Mo [Im-3m]
functional: revPBE
electronic DOS in a window of about ±0.4 eV centered on the Fermi energy: 0.640 states/eV per atom

LaPd$_{2}$As$_{2}$ [I4/mmm, no. 139]
functional: DFT (PBE)
electronic DOS in a window of about ±0.4 eV centered on the Fermi energy: 0.369 states/eV per atom

LaY$_{3}$S$_{4}$ [Pm$\bar{3}$m, no. 221]
functional: DFT (PBEsol)
electronic DOS in a window of about ±0.4 eV centered on the Fermi energy: 0.458 states/eV per atom
Voigt–Reuss–Hill shear modulus: 44.76 GPa
E$_{VRH}$: 116.8 GPa
maximum phonon frequency at Γ (simulation cell): 328.3 cm^-1
mixing enthalpy with respect to Fm$\bar{3}$m LaS and Fm$\bar{3}$m YS: 38.47 meV per atom
Poisson's ratio (Hill): 0.304

ordered Sr$_{0.5}$Ca$_{0.5}$Mg$_{2}$ [P6$_{3}$mc, no. 186]
functional: DFT (PBEsol)
electronic DOS in a window of about ±0.4 eV centered on the Fermi energy: 0.749 states/eV per atom